First-principles data

compound; symmetry; system; theory; charge-state transition level (+3/+2) referenced to the VBM [eV]; charge-state transition level (+3/+2) under the CBM [eV]
Li5ReO6; C2/m, monoclinic; W dopant on a Re site; HSE06; 0.69; 2.91